Computed values

HSE06 gives ZnCu2GeTe2S2 (C2) a volume of the conventional unit cell of 365.4 Å³ and a number of atoms in the cell of 16.
PBE gives CdPbGeS4 (I-4) a volume of the conventional unit cell of 414.6 Å³ and a number of formula units Z of 2.
r²SCAN+rVV10 predicts that Be2GeTe3 (R3m) has a volume of the conventional unit cell (hexagonal axes, Z = 6) of 869.4 Å³.
PET-OMAD-S (machine-learned potential) predicts that HgLaSi (I4_1md) has a volume of the conventional unit cell (12 atoms) of 286.9 Å³.
WC predicts that LiMgHgBi (F-43m) has a volume of the conventional unit cell of 347.4 Å³ and a number of formula units Z of 4.
PET-OMAD-S (machine-learned potential) predicts that B2 CoAl (Pm-3m) has a volume of the conventional unit cell of 22.48 Å³, a number of atoms in the cell of 2 and a volume per atom of 11.24 Å³.
PBE predicts that AuLiTe (Fddd) has a volume of the conventional unit cell of 1296 Å³, a number of atoms in the cell of 48 and a volume per atom of 27.00 Å³.
r2SCAN gives LiAg2Sb (P6_3/mmc) a volume of the conventional unit cell (Z = 2) of 162.5 Å³.
r2SCAN gives NiCuLa2O5 (P4/mmm) a volume of the conventional unit cell (9 atoms) of 112.7 Å³ and a volume per atom of 12.52 Å³.
RPBE predicts that Cr23C6 (Fm-3m) has a volume of the conventional unit cell of 1194 Å³ and a number of atoms in the cell of 116.
LDA gives SiGe (P6_3/mmc) a volume of the conventional unit cell of 68.91 Å³ and a number of formula units Z of 2.
r2SCAN predicts that BiBa4I5 (Immm) has a volume of the conventional unit cell (Z = 2) of 995.3 Å³.